* V3N2 (R-3c), neutral V vacancy, 40-atom cell: HISS density of states within about 0.4 eV of the Fermi energy 0.347 states/eV per atom